## AlY (Pm-3m)
optB88-vdW results
mean density of states in a window of roughly ±0.2 eV centred on E_F: 0.381 states/eV per atom
mean Fermi velocity ⟨v_F⟩: 5.543 10⁵ m/s
Voigt–Reuss–Hill shear modulus: 32.46 GPa
VRH Young's modulus: 83.26 GPa
elastic stiffness c11: 80.07 GPa
elastic stiffness c12: 55.64 GPa

## Ni3Cs2Se4 (Fmmm, orthorhombic), at 300 K
r2SCAN+rVV10 results
lattice thermal conductivity κ_L in the a direction: 3.2 W/m·K
lattice thermal conductivity κ_l in the b direction: 3.0 W/m·K
c-axis lattice thermal conductivity: 0.63 W/m·K

## Zr3Ir2CuGa2Al (Amm2)
r2SCAN results
Bader partial charge averaged over Zr sites: 1.68 e
Bader partial charge averaged over Ir sites: -2.31 e
Bader partial charge averaged over Cu sites: -1.36 e
Bader partial charge averaged over Ga sites: -0.20 e
Bader partial charge averaged over Al sites: 1.34 e

## largely disordered Cu3Ba on a-Al2O3, with 4.5 O/nm² at the interface
r2SCAN results
remark: a learned potential made the glass
work function of the separated electrode: 2.361 eV

## C8H6Br2O2 (P21/c, monoclinic)
r2SCAN+rVV10 results
E_hull: 226 meV/atom
cohesive energy: 4.92 eV atom⁻¹
mass per unit volume: 2.28 g/cm^3

## Y3AsS6 (Cmc21, orthorhombic)
r2SCAN + spin-orbit coupling results
valence-band spin splitting: 0.00 meV
conduction-band spin splitting: 72 meV

## Rb3P (P63/mmc, hexagonal)
r2SCAN+rVV10 results
mean atomic volume: 39.4 Å³ per atom

## BaFe2OS2 (Pmmn)
r2SCAN results
average on-site harmonic force constant for barium: 83 N/m
average on-site harmonic force constant for iron: 148 N/m
average on-site harmonic force constant for oxygen: 165 N/m
average on-site harmonic force constant for sulfur: 116 N/m

## Sc5Pt3 (P63/mcm)
r2SCAN results
minimum scandium–platinum bond distance d_min: 2.77 angstrom
NN Sc–Sc separation: 2.79 angstrom

## Co4CuFeSc2C2 (I4/mmm, tetragonal), at 4 GPa
SevenNet-l3i5 (machine-learned potential) results
lowest optical-branch frequency at the BZ center (negative for an imaginary mode): -141.9 cm^-1

## beta-ErLiO2
r2SCAN results
low-frequency dielectric constant: 13.1

## In8Ag (I4/mmm, tetragonal)
PBEsol results
remark: without LO-TO splitting
highest Γ-point phonon frequency: 114 cm^-1